First-principles data

At the r2SCAN level, TaGa [Cmcm] shows a magnetic moment of 0.00 μB/formula unit.
According to r2SCAN+rVV10, HgZn$_{2}$Be$_{2}$S$_{5}$ [C2] has a magnetic moment of 0.00 μB/formula unit.
According to r2SCAN, sodium arsenide (Na$_{3}$As) [P6$_{3}$cm] has a magnetic moment of 0.00 μB/formula unit.
According to r2SCAN, TlSnI₃ (thallium tin triiodide) [R3c] has a magnetic moment of 0.00 μB/formula unit.
At the r2SCAN level, Al$_{2}$V$_{2}$O$_{7}$ [P$\bar{1}$] (remark: the magnetic order is undecided) shows a magnetic moment of 2.00 μB/formula unit.
At the r2SCAN level, cubic zirconia shows a magnetic moment of 0.00 μB/formula unit.
According to r2SCAN+rVV10, BiSiI [P3m1] has a magnetic moment of 0.00 μB/formula unit.
At the LDA level, IrRhCoNi [R3m] (remark: other calculations of this phase find no net moment) shows a magnetic moment of 2.24 μB/formula unit.
According to r2SCAN+rVV10, MnGeTe$_{2}$ [P4/nmm] has a magnetic moment of 0.00 μB/formula unit.
According to r2SCAN, antiperovskite Mn3ZnN [Pm-3m] (remark: doubtful: two programs disagree under PBEsol; other calculations of this phase find no net moment) has a magnetic moment of 10.22 μB/formula unit.
At the HSE06 level, ZnSiAsP [Cc] shows a magnetic moment of 0.00 μB/formula unit.
At the optB86b-vdW level, As$_{4}$Te$_{3}$Se$_{3}$ [Cm] shows a magnetic moment of 0.00 μB/formula unit.
At the r2SCAN level, Ag$_{20}$Bi$_{3}$PdF$_{32}$ [I$\bar{4}$2m] (remark: the magnetic order is undecided) shows a magnetic moment of 3.00 μB/formula unit.
According to r2SCAN, Ag4OF [P2/m] has a magnetic moment of 0.2 μB/formula unit.
At the PBEsol level, MnFePd$_{3}$Ni$_{3}$ [Amm2] (remark: another spin order may be lower) shows a magnetic moment of 9.56 μB/formula unit.
According to r2SCAN+rVV10, Cs3Lu2Sc7Te12 [C2/m] has a magnetic moment of 0.00 μB/formula unit.
At the PBEsol level, Fe$_{2}$CoPt [I$\bar{4}$m2] (remark: another spin order may be lower) shows a magnetic moment of 7.22 μB/formula unit.
According to r2SCAN, Gd$_{2}$MgO$_{4}$ [P2$_{1}$/m] (remark: the magnetic order is undecided) has a magnetic moment of 0.00 μB/formula unit.
At the r2SCAN level, scandium aluminate (ScAlO$_{3}$) [P6$_{3}$/mmc] shows a magnetic moment of 0.00 μB/formula unit.
According to r2SCAN+rVV10, Ba$_{5}$Ti$_{4}$Ge(BO$_{3}$)$_{10}$ [C2/c] has a magnetic moment of 0.00 μB/formula unit.
At the r2SCAN level, MnCo$_{3}$ [P$\bar{6}$m2] shows a magnetic moment of 8.40 μB/formula unit.
At the r2SCAN level, Pd3Zn4 [C2/m] shows a magnetic moment of 0.00 μB/formula unit.
According to r2SCAN, Ce3ZrO8 [Pm-3m] has a magnetic moment of 0.00 μB/formula unit.
At the HSE06 level, TbCo₂Si₂ [I4/mmm] (remark: other calculations of this phase find no net moment) shows a magnetic moment of 6.05 μB/formula unit.
According to revPBE, monoclinic copper(II) fluoride [P2$_{1}$/c] (remark: in its own antiferromagnetic order) has a magnetic moment of 0.00 μB/formula unit.
At the r2SCAN level, CaMgGa$_{4}$Te$_{8}$ [P$\bar{4}$] shows a magnetic moment of 0.00 μB/formula unit.
At the r2SCAN level, Sc$_{3}$ZnC [Pm$\bar{3}$m] shows a magnetic moment of 0.88 μB/formula unit.
According to BEEF-vdW, CrTi5MoN7 [R3m] (remark: another spin order may be lower) has a magnetic moment of 2.10 μB/formula unit.
According to LDA, Mn$_{2}$Co$_{4}$AlSn [C2/m] (remark: another spin order may be lower) has a magnetic moment of 9.02 μB/formula unit.
According to r2SCAN, LaTa5N4 [Pca21] has a magnetic moment of 0.00 μB/formula unit.
According to PBE, UPt$_{2}$Sn [P6$_{3}$/mmc] has a magnetic moment of 0.00 μB/formula unit.
According to r2SCAN, Lu$_{7}$Y$_{2}$Pd$_{6}$Cu [C2/m] has a magnetic moment of 0.94 μB/formula unit.